First-principles data

Within PET-OMAD-S (machine-learned potential), tetragonal WSiAs (space group P4/nmm) is found to have a cell volume V (6 atoms) of 90.78 Å³ and a volume per atom of 15.13 Å³.

Within DFT (PBEsol), hexagonal Ag<sub>2</sub>CuNbO<sub>4</sub> (space group P-6m2) is found to have a unit cell volume (8 atoms) of 104.6 Å³ and a volume per atom of 13.07 Å³.

tetragonal PtCu<sub>2</sub>In (space group I-4m2) was studied in DFT (PBEsol), where its volume of the conventional unit cell equals 115.2 Å³ and its number of formula units Z equals 2.

Within PET-OMat-S (machine-learned potential), orthorhombic Sc<sub>3</sub>GaN<sub>4</sub> (space group Pmmm) is found to have a unit cell volume of 89.32 Å³, a number of atoms in the cell of 8 and a volume per atom of 11.16 Å³.

rhombohedral AuCu<sub>3</sub>O<sub>2</sub> (space group R-3m) was studied in SevenNet-l3i5 (machine-learned potential), where its cell volume V (hexagonal axes, 18 atoms) equals 251.6 Å³.

Sr4NiGa3 (space group Pmm2) was studied in r2SCAN meta-GGA, where its unit cell volume (Z = 1) equals 239.3 Å³ and its volume per atom equals 29.91 Å³.

trigonal Ba<sub>3</sub>NbSn<sub>2</sub>O<sub>9</sub> (space group P-3m1) was studied in SevenNet-0 (machine-learned potential), where its cell volume (15 atoms) equals 224.7 Å³.

Within PBE+U, trigonal NiI<sub>3</sub>O<sub>9</sub> (space group P3) is found to have a volume of the unit cell of 392.3 Å³, a number of atoms in the cell of 26 and a volume per atom of 15.09 Å³.

orthorhombic Pb<sub>2</sub>CuS<sub>3</sub> (space group Immm) was studied in DFT (PBEsol), where its volume of the conventional unit cell (Z = 2) equals 266.4 Å³.

monoclinic Cs<sub>2</sub>CuAgCrTe<sub>4</sub> (space group Cm) was studied in DFT (PBEsol), where its unit cell volume equals 537.2 Å³ and its number of atoms in the cell equals 18.

Within HSE06+D3, FeB-type HfSi is found to have a unit cell volume of 130.4 Å³, a number of atoms in the cell of 8 and a volume per atom of 16.30 Å³.

rhombohedral RbNiAsO<sub>4</sub> (space group R-3) was studied in HSE06 hybrid DFT, where its unit cell volume (hexagonal axes, 42 atoms) equals 652.3 Å³ and its volume per atom equals 15.53 Å³.

tetragonal La<sub>2</sub>RhPd<sub>3</sub>Si<sub>4</sub> (space group P-4m2) was studied in r2SCAN meta-GGA, where its unit cell volume equals 181.3 Å³ and its number of formula units Z equals 1.

Within optB88-vdW, GeSSe (space group P3m1) is found to have a volume of the conventional unit cell (Z = 1) of 66.37 Å³.

Within B1WC, trigonal CsKZn<sub>2</sub>Bi<sub>2</sub> (space group P-3m1) is found to have a cell volume (6 atoms) of 211.7 Å³.

Within r2SCAN meta-GGA, monoclinic Rb<sub>2</sub>W<sub>2</sub>O<sub>7</sub> (space group P2<sub>1</sub>/c) is found to have a conventional cell volume (Z = 2) of 340.8 Å³ and a volume per atom of 15.49 Å³.

Within DFT (PBE), trigonal ScIn<sub>3</sub>N<sub>4</sub> (space group P3m1) is found to have a volume of the unit cell of 125.5 Å³ and a number of formula units Z of 1.

Within r2SCAN+rVV10, ScSI (space group Pmmn) is found to have a unit cell volume (Z = 2) of 176.8 Å³ and a volume per atom of 29.47 Å³.

Within DFT (PBE), rhombohedral PdHfO<sub>3</sub> (space group R-3) is found to have a volume of the unit cell (hexagonal axes) of 385.9 Å³ and a number of formula units Z of 6.

Within r2SCAN meta-GGA, PbY7N7 (space group P4/mmm) is found to have a volume of the unit cell of 237.9 Å³ and a number of formula units Z of 1.

Within r2SCAN meta-GGA, triclinic V<sub>2</sub>W<sub>2</sub>Mo<sub>5</sub> (space group P-1) is found to have a cell volume V of 136.5 Å³, a number of atoms in the cell of 9 and a volume per atom of 15.17 Å³.

orthorhombic LaScHfPt<sub>2</sub> (space group F222) was studied in DFT (PBEsol), where its unit cell volume (20 atoms) equals 445.9 Å³.

Within r2SCAN meta-GGA, γ-MoNi<sub>3</sub> is found to have a volume of the unit cell (Z = 2) of 92.33 Å³.

CsSc9Te12 (space group Cm) was studied in r2SCAN+rVV10, where its cell volume equals 1442 Å³ and its number of atoms in the cell equals 44.

orthorhombic MgPt<sub>2</sub> (space group Pnma) was studied in HSE06 hybrid DFT, where its unit-cell volume (12 atoms) equals 183.8 Å³ and its volume per atom equals 15.31 Å³.

In2YAlN4 (space group Pm) was studied in DFT (PBEsol), where its unit cell volume equals 117.3 Å³ and its number of formula units Z equals 1.

orthorhombic RbCaBr<sub>2</sub>I (space group Pmma) was studied in MACE-MPA-0 (machine-learned potential), where its volume of the unit cell equals 409.4 Å³, its number of formula units Z equals 2 and its volume per atom equals 40.94 Å³.

L12 MnPt<sub>3</sub> was studied in TPSS, where its volume of the conventional unit cell (4 atoms) equals 59.44 Å³.

rhombohedral Sr<sub>2</sub>Zn<sub>3</sub>Ge (space group R-3m) was studied in SevenNet-l3i5 (machine-learned potential) (remark: doubtful: it relaxed to a cell whose proportions differ from the given one's by over 8%), where its unit-cell volume (hexagonal axes, 18 atoms) equals 416.1 Å³ and its volume per atom equals 23.12 Å³.

trigonal Se (space group P3121) was studied in PET-OMAD-S (machine-learned potential) (remark: doubtful: it relaxed to a cell whose proportions differ from the given one's by over 8%), where its unit cell volume (3 atoms) equals 71.92 Å³.

Within DFT (PBEsol), YTlTe2 (space group I4/mcm) is found to have a conventional cell volume (16 atoms) of 517.3 Å³.

Within r2SCAN meta-GGA, Ti3Co3GeSi2 (space group P-6) is found to have a unit cell volume (Z = 1) of 116.6 Å³.